BeAsH in Pmc21 was studied in DFT (r2SCAN), where its energy separation between the two highest valence bands equals 1.28 eV.
Within DFT-PBEsol, MgZr in P-3m1 is found to have a c-axis resistivity–mean free path product of 21.75 10⁻¹⁶ Ω m².
Within hybrid DFT (HSE06), Ir3Rh3Pt2Al8 in Fmm2 (Fmm2 chemical order, 43% hetero-pairs) (remark: doubtful: it includes the strain energy of another functional's geometry) is found to have an energy relative to the Fmm2 ordering with 57% unlike pairs of -1.995 meV atom⁻¹.
RbLiDy2O4 in Cmcm was studied in DFT (r2SCAN), where its electron effective mass for density of states calculations equals 0.82 m0, its N_c at room temperature equals 1.9e+19 cm⁻³, its ΔE to next CB equals 0.18 eV, its hole effective mass m_p* equals 4.8 m0, its hole DOS mass m_dh equals 7.8 m0 and its 300 K effective density of valence-band states N_V equals 5.5e+20 cm⁻³.
Within r2SCAN+U, ScHfWO6 in P42nm is found to have a mean atomic volume of 12.0 Å3/atom.
ZnSnF6 in Fm-3m was studied in hybrid DFT (HSE06), where its calculated smallest valence-to-conduction band separation at the same k-point equals 6.03 eV, its calculated band gap with SOC equals 6.03 eV and its calculated direct band gap with SOC equals 6.03 eV.
Ba2VO4 in P21/c was studied in r2SCAN+U, where its V_zz at the V nucleus equals -4.71 ×10²¹ V/m², its electric field gradient asymmetry η at the vanadium nucleus equals 0.34, its magnitude of C_Q(V) equals 5.92 MHz and its highest zero-field quadrupole resonance frequency of the V nuclei equals 1.25 MHz.
FeRh2Ge in I4/mmm (++− spin pattern) was studied in PBEsol+SOC, where its DOS near E_F (about ±0.4 eV) equals 0.923 states/eV per atom, its maximum local spin moment equals 2.976 Bohr magnetons, its maximum on-site orbital magnetic moment (absolute value) equals 0.071 Bohr magnetons and its relative energy ΔE (FM start = 0) equals 61.59 meV per Fe atom.
InGeTe3 in R-3 (temp. 600 K) was studied in r2SCAN+rVV10, where its κ_L along a in a single 100 nm grain equals 0.95 W/m·K, its b-axis lattice thermal conductivity of a single 100 nm grain equals 0.95 W/m·K and its lattice thermal conductivity along the c axis within a single 100 nm grain equals 0.26 W/m·K.
Within HSE06 + SOC, electrons in Ba2TeSe3 in Immm is found to have a maximum power factor divided by relaxation time at room temperature of 3.6 ×10¹⁰ W/(m K² s) and a maximum power factor divided by relaxation time at 900 K of 1.6 ×10¹⁰ W/(m K² s).
A random alloy of Mg(TaxBi1−x)2O6 (x = 0.357) in P42/mnm was studied in DFT (r2SCAN), where its average tantalum–oxygen nearest-neighbour (NN) separation equals 2.00 Å and its average bismuth–oxygen nearest-neighbour (NN) separation equals 2.10 Å.
KAg3Mn(CN)6 in P312 was studied in r2SCAN shifted to the HSE06 gap, where its n_∞ equals 1.77, its high-frequency dielectric constant ε_∞ equals 3.12, its RI at 589 nm equals 1.82, its Δn(λ → ∞) equals 0.128, its birefringence at 589 nm equals 0.116 and its reciprocal dispersive power equals 19.
ZrTaZn4 in F-43m was studied in DFT (r2SCAN), where its 4d-projected electron count per Zr site in the occupied bands equals 3.6, its barycentre of the filled part of the Zr 4d band referenced to the Fermi energy equals -1.77 eV, its 5d-projected electron count per Ta site in the occupied bands equals 4.5, its barycentre of the filled part of the Ta 5d band referenced to the Fermi energy equals -1.54 eV, its 3d-projected electron count per Zn site in the occupied bands equals 9.9 and its barycentre of the filled part of the Zn 3d band referenced to the Fermi energy equals -7.44 eV.
Within DFT-PBEsol, FeCo2Ni2 in R3m (+1.5% biaxial strain in the (0001) plane) is found to have a mean atomic volume of 10.8 Å3/atom.
Cs2SrMgBr6 in Fm-3m was studied in DFT-PBEsol, where its G_VRH equals 11.08 GPa, its Hill-averaged Young's modulus equals 28.69 GPa, its c11 equals 47.65 GPa and its c12 equals 11.06 GPa.
Within SCAN, Li2Mg2SbBi in P4mm is found to have a directionally averaged hole effective mass (harmonic mean) of 0.285 m0.
Within DFT (r2SCAN), PdIn3Sn in C2/m is found to have a partial DOS of Pd 4d states at E_F per eV and Pd atom of 0.13, a partial DOS of In 5s states at E_F per eV and In atom of 0.096, a partial DOS of In 5p states at E_F per eV and In atom of 0.33, a partial DOS of Sn 5s states at E_F per eV and Sn atom of 0.078 and a partial DOS of Sn 5p states at E_F per eV and Sn atom of 0.42.
BaEuSn in Pnma was studied in DFT (r2SCAN), where its size of the spin moment per europium atom with spin-orbit interaction included equals 6.92 Bohr magnetons.
The 99Ru Mössbauer spectrum of Ca2LaRu in Pnma was studied in DFT (r2SCAN), where its ruthenium isomer shift referenced to metallic ruthenium equals -0.18 mm/s.
Within DFT (r2SCAN), Hg2MnZnS2Se2 in P1 (-1.5% biaxial strain in the (001) plane) is found to have an a of 4.047 Å, a unit-cell parameter b of 7.032 Å, a length of lattice vector c of 7.903 Å, a D_calc of 6.351 g/cm^3, a mean nearest-neighbor separation of 2.452 Å and a shortest Zn nearest-neighbour distance of 2.357 Å.
HgCd2F6 in P-6 was studied in r2SCAN+rVV10, where its D_calc equals 8.34 g/cm^3, its energy above the convex hull of competing phases equals 11 meV atom⁻¹ and its energy of cohesion equals 3.20 eV atom⁻¹.
Within DFT (r2SCAN), MgNbFe4 in F-43m (remark: metallic, and in good metals electrons carry most of the heat) is found to have a bulk/shear modulus ratio of 1.63, a compressional wave velocity of 6.12 km s⁻¹, a transverse sound velocity of 3.55 km s⁻¹, a Debye sound velocity v_D of 3.94 km s⁻¹, a θ_D of 493 K and a glass limit of κ_lat of 1.3 W/m·K.
SrIrGe2Si in I4mm was studied in DFT (r2SCAN), where its width of the hyperbolic region equals 0.00 eV and its mean imaginary part of the interband dielectric function from 800 to 2500 nm equals 37.
Within DFT (r2SCAN), CdSnSb2 in I-42d is found to have a D_calc of 5.63 g/cm^3, an energy above the convex hull of competing phases of -27 meV atom⁻¹, an energy of cohesion of 2.45 eV atom⁻¹ and an electronic density of states at the Fermi level N(E_F) of 0.00 per eV per atom.
RbNp3O9 in Pm was studied in DFT (r2SCAN), where its net μ_spin (SOC) equals 1.78 μB per formula unit.
Within r2SCAN with HSE06's shift, a-Te-Si-Sn (34 at.% Si and 7 at.% Sn, balance Te) (remark: a learned potential made the glass; this method failed a lab check: Tauc gap, between like materials) is found to have a calculated optical band gap E_g from the Tauc plot of 1.126 eV.
BaCaMg2In4 in R-3m was studied in DFT (r2SCAN), where its density of states at the Fermi level equals 0.28 per eV per atom.
Fe2IrO6 in P42/mnm was studied in r2SCAN+U, where its density of states at the Fermi level equals 0.39 per eV per atom.
Cr_Al (q = 0) (next to 11 Al and 1 Cr) in CrAl8 in I4/mmm (periodic cell with 27 atoms) was studied in DFT-PBEsol (remark: doubtful), where its DOS near E_F (about ±0.4 eV) equals 0.517 states/eV per atom, its DOS spin polarization near E_F equals 3.04 %, its net spin magnetisation per cell equals 5.184 Bohr magnetons and its maximum local spin moment equals 2.218 Bohr magnetons.
Within DFT (r2SCAN), Cu3TaSe3S in R3m is found to have an ab-plane effective electron mass of 1.1 m0 and an electron effective mass along c of 1.2 m0.
InGaSe3 in P61 was studied in r2SCAN+rVV10 shifted to the HSE06 gap, where its calculated absorption onset energy minus bandgap equals 0.11 eV, its direct absorption edge (α = 10 μm⁻¹) equals 3.05 eV, its 589 nm absorption coefficient due to k-conserving transitions equals 0.00 per μm and its photovoltaic efficiency limit of a 0.5 μm film from direct optical transitions equals 13.3 %.
CaIrPtGe2 in I-4m2 was studied in DFT (r2SCAN), where its N(E_F) including spin-orbit coupling equals 0.34 per eV per atom.